## La3Rh2AgIn3 in P-62m, (10-10) surface, 19.6 Å film
r2SCAN results
work function: 2.66 eV